Calculated properties

intermetallic Zr7Sn (space group P4/mmm)
functional: DFT (r2SCAN)
conventional cell volume (Z = 1): 183.5 Å³

Zr2CN (space group R-3m)
functional: SevenNet-l3i5 (machine-learned potential)
conventional cell volume (hexagonal axes): 152.9 Å³
number of formula units Z: 3
volume per atom: 12.74 Å³

lanthanum aluminum fluoride LaAlF6 (space group Fm-3m)
functional: PBEsol+SOC
conventional cell volume (32 atoms): 563.1 Å³
volume per atom: 17.60 Å³

ZrPd (space group Cmcm)
functional: revTPSS
conventional cell volume: 148.5 Å³
number of atoms in the cell: 8

indium gallium antimonide InGaSb2 (space group P3m1)
functional: DFT (PBEsol)
conventional cell volume: 126.3 Å³
number of formula units Z: 1

intermetallic CuAg4Au3Al (space group Cm)
functional: DFT (PBEsol)
conventional cell volume: 287.7 Å³
number of atoms in the cell: 18

intermetallic Ir4CuAl3 (space group Pmmm)
functional: HSE03
conventional cell volume (Z = 1): 105.7 Å³

InCu2BTe2Se2 (space group P1)
functional: DFT (LDA)
conventional cell volume: 178.0 Å³
number of atoms in the cell: 8
volume per atom: 22.25 Å³

rubidium magnesium copper telluride RbMgCuTe2 (space group I-4m2)
functional: hybrid DFT (HSE06)
conventional cell volume: 304.9 Å³
number of atoms in the cell: 10

Fe2SeO6 (space group P42/mnm)
functional: SevenNet-0 (machine-learned potential)
remark: not the ground state
conventional cell volume: 186.2 Å³
number of formula units Z: 2
volume per atom: 10.35 Å³

CrOF3 (space group P41)
functional: r2SCAN+U
conventional cell volume: 235.4 Å³
number of formula units Z: 4
volume per atom: 11.77 Å³

Sc10HfZrAg8 (space group I4/mmm)
functional: DFT (PBEsol)
conventional cell volume: 797.6 Å³
number of atoms in the cell: 40
volume per atom: 19.94 Å³

intermetallic MgRh2Ni (space group I-4m2)
functional: SevenNet-l3i5 (machine-learned potential)
conventional cell volume (Z = 2): 111.0 Å³
volume per atom: 13.88 Å³

zirconium selenide Zr2Se (space group Cmcm)
functional: GFN1-xTB (tight binding)
remark: doubtful: it relaxed to a cell whose proportions differ from the given one's by over 8%
conventional cell volume: 321.6 Å³
number of formula units Z: 4

indium bismuth phosphide In2BiP (space group I-42d)
functional: r2SCAN+rVV10
conventional cell volume (16 atoms): 495.7 Å³

orthorhombic GaLiS2
functional: r2SCAN+rVV10
conventional cell volume: 316.5 Å³
number of atoms in the cell: 16